Calculated properties

DFT (LDA) run on PdAu (space group R-3m) finished: cell volume V (hexagonal axes) = 92.01 Å³, number of atoms in the cell = 6, volume per atom = 15.34 Å³
DFT-r2SCAN run on CaIrZnSn (space group C2/m) finished: unit cell volume (16 atoms) = 338.1 Å³, volume per atom = 21.13 Å³
DFT-PBEsol run on Fe₇Co₅PdNi (space group P4mm) finished: volume of the conventional unit cell = 158.0 Å³, number of atoms in the cell = 14
r2SCAN+rVV10 run on GaAlAsI (space group Cmcm) finished: conventional cell volume (16 atoms) = 450.9 Å³, volume per atom = 28.18 Å³
DFT-PBEsol run on ZrTi3MoC4 (space group Cm) finished: unit cell volume = 208.0 Å³, number of atoms in the cell = 18, volume per atom = 11.56 Å³
BEEF-vdW run on MnNi₃S₄ (space group P-43m) finished: cell volume V = 139.7 Å³, number of atoms in the cell = 8
DFT (LDA) run on HfZr₃P₄ (space group Pm-3m) finished: unit cell volume = 140.2 Å³, number of formula units Z = 1
DFT-r2SCAN run on YOCl (space group Pmmn) finished: unit cell volume = 135.4 Å³, number of formula units Z = 2
MACE-MPA-0 (machine-learned potential) run on Ta4PdPt5 (space group Amm2) finished: volume of the conventional unit cell = 326.6 Å³, number of atoms in the cell = 20, volume per atom = 16.33 Å³
rVV10 run on Ga₄TeSeS₂ (space group Cm) finished: volume of the conventional unit cell = 415.6 Å³, number of atoms in the cell = 16
DFT-r2SCAN run on NaTlCu₁₂Al₁₆Th₂O₄₈ (space group Cmmm) finished: conventional cell volume = 1458 Å³, number of atoms in the cell = 160, volume per atom = 9.110 Å³
r2SCAN+SOC run on ZnO (space group P6₃mc) finished: unit-cell volume = 235.9 Å³, number of atoms in the cell = 20, volume per atom = 11.80 Å³